In$_{2}$Ga$_{2}$Al$_{3}$As$_{7}$ in R3m | PET-OMat-S (machine-learned potential) | cell volume V (hexagonal axes): 1063 Å³ | number of atoms in the cell: 42 | volume per atom: 25.30 Å³
La$_{3}$LuCo$_{2}$Sn$_{5}$ in Cm | PET-OMat-S (machine-learned potential) | unit-cell volume (22 atoms): 559.4 Å³
FeRuAlSi in F$\bar{4}$3m | r²SCAN | unit cell volume (Z = 4): 188.8 Å³
Cu$_{2}$Pt$_{4}$SiB$_{2}$S$_{10}$ in P222$_{1}$ | r²SCAN | volume of the unit cell: 644.9 Å³ | number of formula units Z: 2 | volume per atom: 16.97 Å³
Pb3MgS2Se2 in R-3m | LDA | unit cell volume (hexagonal axes): 576.1 Å³ | number of formula units Z: 3
K$_{2}$AgVSe$_{4}$ in Fddd | PBE | cell volume (Z = 8): 1932 Å³ | volume per atom: 30.18 Å³
Lu$_{3}$Pt$_{2}$PdBi$_{3}$ in Imm2 | PBEsol | volume of the conventional unit cell: 424.0 Å³ | number of atoms in the cell: 18
Y$_{2}$CoSi$_{2}$ in C2/m | r²SCAN | unit cell volume (20 atoms): 377.4 Å³
Ca$_{2}$Mo$_{2}$C$_{3}$ in C2/m | PBEsol | cell volume: 212.1 Å³ | number of atoms in the cell: 14
SnHgSeTe in Pmm2 | PBEsol | unit-cell volume: 109.8 Å³ | number of formula units Z: 1 | volume per atom: 27.45 Å³
tetragonal LaC2 in I4/mmm | rev-vdW-DF2 | unit-cell volume (Z = 2): 100.8 Å³
RbGeOF in Pna2$_{1}$ | HSE06 | unit cell volume (16 atoms): 376.0 Å³
BaSr$_{2}$Ca$_{3}$ in P4/mmm | r²SCAN | unit cell volume (6 atoms): 306.8 Å³ | volume per atom: 51.13 Å³
rhombohedral perovskite LAO | SevenNet-l3i5 (machine-learned potential) | volume of the conventional unit cell (hexagonal axes, Z = 6): 334.4 Å³
Y$_{2}$Sc$_{2}$BN$_{5}$ in I4/mmm | PBE | volume of the unit cell (20 atoms): 250.2 Å³
MAX-phase Ti$_{2}$AlN | MS2 | cell volume V (Z = 2): 104.1 Å³
BaTaIrO$_{6}$ in P312 | SCAN+rVV10 | unit cell volume: 138.1 Å³ | number of formula units Z: 1 | volume per atom: 15.34 Å³
LuGaAl$_{2}$S$_{6}$ in R3m | r²SCAN | volume of the unit cell (hexagonal axes): 647.8 Å³ | number of formula units Z: 3
elemental silver (Ag) in Fm$\bar{3}$m | LDA | cell volume V (4 atoms): 64.47 Å³
Ti$_{2}$Ru$_{2}$NiCuAl$_{2}$ in P$\bar{4}$m2 | SevenNet-l3i5 (machine-learned potential) | unit cell volume: 110.0 Å³ | number of atoms in the cell: 8
sodium scandium tetrafluoride (NaScF$_{4}$) in P2/c | r²SCAN | volume of the unit cell (Z = 2): 161.8 Å³
La$_{3}$RhIn$_{3}$Sn$_{2}$ in P$\bar{6}$2m | r²SCAN | unit-cell volume (9 atoms): 241.7 Å³
tungstenite (tungsten disulphide) in P6$_{3}$/mmc | rVV10 | volume of the conventional unit cell: 111.6 Å³ | number of formula units Z: 2
TaMo3S4Te4 in Pm | rev-vdW-DF2 | unit cell volume: 265.4 Å³ | number of atoms in the cell: 12
Ir5Pd in P4/mmm | PBEsol | unit cell volume: 84.79 Å³ | number of formula units Z: 1
thortveitite-type magnesium pyroarsenate | MACE-MPA-0+D3(BJ) (machine-learned potential) | volume of the unit cell: 265.7 Å³ | number of atoms in the cell: 22
InGa$_{3}$N$_{4}$ in P$\bar{6}$m2 | PBE | volume of the conventional unit cell: 101.2 Å³ | number of atoms in the cell: 8
MnRhSb in F$\bar{4}$3m | SevenNet-l3i5 (machine-learned potential) | unit cell volume (12 atoms): 228.3 Å³
tetragonal antiperovskite Cr$_{3}$NAs | SevenNet-0 (machine-learned potential) | unit cell volume (20 atoms): 224.8 Å³ | volume per atom: 11.24 Å³
Sr2CuO2ClI in I4mm | SevenNet-0 (machine-learned potential) | unit cell volume (14 atoms): 301.9 Å³
TiNb$_{3}$S$_{6}$ in P6$_{3}$22 | LDA | unit cell volume: 340.4 Å³ | number of atoms in the cell: 20 | volume per atom: 17.02 Å³
Zr2Ti2MoCu in P4/nmm | r²SCAN | conventional cell volume: 214.0 Å³ | number of formula units Z: 2 | volume per atom: 17.83 Å³